Calculated properties

compound  space group  method  result  experiment
Li₂Ca₂Si₂O₇  P6₁22, No. 178  r2SCAN shifted to the HSE06 gap  ordinary refractive index at 589 nm 1.64; n (E ∥ c, λ = 589 nm) 1.66  -
cesium rubidium thallium iodide (Cs₂RbTlI₄)  P2/m, No. 10  r2SCAN shifted to the HSE06 gap + spin-orbit coupling  refractive index at 36° from [001] at a wavelength of 589 nm 1.91; refractive index at 589 nm for light polarized at 17° to a 1.92; RI at 589 nm (along b) 1.93  -
krauskopfite (BaSi₂O₄(OH)₂·2H₂O)  -  r2SCAN shifted to the HSE06 gap  RI at 589 nm (along b) 1.58; refractive index at 8° from [001] at a wavelength of 589 nm 1.58; refractive index at 589 nm nearly parallel to a* 1.60  refractive index 1.587 (krauskopfite, at 589 nm, single value)
lithium aluminum sulfide (LiAlS₂)  Pna2₁, No. 33  r2SCAN shifted to the HSE06 gap  RI at 589 nm (along a) 2.09; RI at 589 nm (along b) 2.08; n (E ∥ c, λ = 589 nm) 2.10  -
sodium yttrium bismuth sulfide (Na₂YBiS₄)  P2/m, No. 10  r2SCAN shifted to the HSE06 gap + spin-orbit coupling  589 nm index of refraction with vibration direction nearly normal to (001) 2.68; refractive index at 589 nm for light polarized at 6° to a 3.01; RI at 589 nm (along b) 3.02  -
La₂GeO₄(CO₃)  P1̄, No. 2  r2SCAN shifted to the HSE06 gap  refractive index at 11° from [001] at a wavelength of 589 nm 1.80; refractive index for 589 nm light polarised at an angle of 19° to the b-axis 1.87; refractive index at 589 nm for light polarized at 34° to a 1.89  -
TlSr₂NdCu₂O₇  Pmm2, No. 25  r2SCAN shifted to the HSE06 gap  RI at 589 nm (along a) 2.57; RI at 589 nm (along b) 2.37; n (E ∥ c, λ = 589 nm) 2.56  -
ordered SiTe₁.₅S₀.₅  Cm, No. 8  r2SCAN+rVV10 shifted to the HSE06 gap  589 nm index of refraction with vibration direction nearly normal to (001) 2.56; refractive index at 589 nm for light polarized at 9° to a 2.94; RI at 589 nm (along b) 3.12  -